Calculations on orthorhombic SrIr3Si2 (space group Imma) with r2SCAN yield an energy above the convex hull of 0.0 meV/atom, an E_coh per atom of 6.26 eV atom⁻¹, a DOS(E_F) of 0.29 per eV per atom, an unrenormalized Sommerfeld coefficient γ_0 of 4.08 mJ/(mol K²), a mass density of 12 g/cm^3 and a formation energy with SOC of -0.816 eV atom⁻¹.
Calculations on monoclinic AmSe2Br2 (space group C2/m) with r2SCAN+rVV10 yield an energy above the convex hull of 53 meV/atom, an E_coh per atom of 3.45 eV atom⁻¹, a DOS(E_F) of 0.60 per eV per atom, an unrenormalized Sommerfeld coefficient γ_0 of 7.05 mJ/(mol K²), a mass density of 6.32 g/cm^3 and a formation energy with SOC of -1.251 eV atom⁻¹.
Calculations on rhombohedral SrCuAu4Ga2 (space group R-3m) with r2SCAN yield an energy above the convex hull of 94 meV/atom, an E_coh per atom of 3.49 eV atom⁻¹, a DOS(E_F) of 0.34 per eV per atom, an unrenormalized Sommerfeld coefficient γ_0 of 6.40 mJ/(mol K²), a mass density of 11.44 g/cm^3 and a formation energy with SOC of -0.363 eV atom⁻¹.
With r2SCAN, we obtain for rhombohedral Hf4C3S (space group R-3m) an energy above the convex hull of 50 meV/atom, an E_coh per atom of 7.65 eV atom⁻¹, a DOS(E_F) of 0.25 per eV per atom, an unrenormalized Sommerfeld coefficient γ_0 of 4.64 mJ/(mol K²), a mass density of 11.77 g/cm^3 and a formation energy with SOC of -1.241 eV atom⁻¹.
With r2SCAN, we obtain for orthorhombic MoPd2Ge3 (space group Pmc21) an energy above the convex hull of 10 meV/atom, an E_coh per atom of 4.57 eV atom⁻¹, a DOS(E_F) of 0.29 per eV per atom, an unrenormalized Sommerfeld coefficient γ_0 of 4.14 mJ/(mol K²) and a mass density of 9.23 g/cm^3.
With r2SCAN, we obtain for monoclinic Ca2CuGa (space group P21/m) an energy above the convex hull of 31 meV/atom, an E_coh per atom of 3.03 eV atom⁻¹, a DOS(E_F) of 0.50 per eV per atom, an unrenormalized Sommerfeld coefficient γ_0 of 4.68 mJ/(mol K²) and a mass density of 3.52 g/cm^3.
With r2SCAN, we obtain for tetragonal SrMgAlSn2 (space group I-4m2) an energy above the convex hull of 62 meV/atom, an E_coh per atom of 3.10 eV atom⁻¹, a DOS(E_F) of 0.32 per eV per atom, an unrenormalized Sommerfeld coefficient γ_0 of 3.75 mJ/(mol K²), a mass density of 4.61 g/cm^3 and a formation energy with SOC of -0.374 eV atom⁻¹.
With r2SCAN, we obtain for orthorhombic Sr3Ca4Ag4 (space group Immm) an energy above the convex hull of 42 meV/atom, an E_coh per atom of 2.49 eV atom⁻¹, a DOS(E_F) of 0.72 per eV per atom, an unrenormalized Sommerfeld coefficient γ_0 of 18.8 mJ/(mol K²) and a mass density of 3.90 g/cm^3.
Calculations on ScCoCuAl (space group F-43m) with r2SCAN yield an energy above the convex hull of 29 meV/atom, an E_coh per atom of 4.46 eV atom⁻¹, a DOS(E_F) of 0.44 per eV per atom, an unrenormalized Sommerfeld coefficient γ_0 of 4.16 mJ/(mol K²) and a mass density of 5.64 g/cm^3.
With r2SCAN, we obtain for monoclinic PtAg6Au5 (space group C2/m) an energy above the convex hull of 24 meV/atom, an E_coh per atom of 3.39 eV atom⁻¹, a DOS(E_F) of 0.26 per eV per atom, an unrenormalized Sommerfeld coefficient γ_0 of 7.4 mJ/(mol K²), a mass density of 14.75 g/cm^3 and a formation energy with SOC of -0.052 eV atom⁻¹.
Calculations on tetragonal Ni2RhGa (space group P4/mmm) with r2SCAN yield an energy above the convex hull of 69 meV/atom, an E_coh per atom of 4.70 eV atom⁻¹, a DOS(E_F) of 0.69 per eV per atom, an unrenormalized Sommerfeld coefficient γ_0 of 6.52 mJ/(mol K²) and a mass density of 9.92 g/cm^3.
With r2SCAN+rVV10, we obtain for orthorhombic K2N3 (space group Fdd2) an energy above the convex hull of 115 meV/atom, an E_coh per atom of 3.37 eV atom⁻¹, a DOS(E_F) of 0.19 per eV per atom, an unrenormalized Sommerfeld coefficient γ_0 of 2.20 mJ/(mol K²) and a mass density of 1.20 g/cm^3.
Calculations on orthorhombic Sc2NiAs (space group Amm2) with r2SCAN yield an energy above the convex hull of 36 meV/atom, an E_coh per atom of 4.89 eV atom⁻¹, a DOS(E_F) of 0.44 per eV per atom, an unrenormalized Sommerfeld coefficient γ_0 of 4.20 mJ/(mol K²) and a mass density of 5.26 g/cm^3.
With r2SCAN, we obtain for monoclinic Mg3Ag4Al2 (space group C2/m) an energy above the convex hull of 62 meV/atom, an E_coh per atom of 2.75 eV atom⁻¹, a DOS(E_F) of 0.25 per eV per atom, an unrenormalized Sommerfeld coefficient γ_0 of 5.31 mJ/(mol K²) and a mass density of 5.76 g/cm^3.
With r2SCAN, we obtain for orthorhombic Y6Ru5Cu (space group Cmmm) an energy above the convex hull of 15 meV/atom, an E_coh per atom of 5.32 eV atom⁻¹, a DOS(E_F) of 0.51 per eV per atom, an unrenormalized Sommerfeld coefficient γ_0 of 14.5 mJ/(mol K²) and a mass density of 7.75 g/cm^3.
Calculations on La2Rh3AgAs4 (space group P-4m2) with r2SCAN yield an energy above the convex hull of 57 meV/atom, an E_coh per atom of 4.81 eV atom⁻¹, a DOS(E_F) of 0.47 per eV per atom, an unrenormalized Sommerfeld coefficient γ_0 of 11.1 mJ/(mol K²) and a mass density of 8.56 g/cm^3.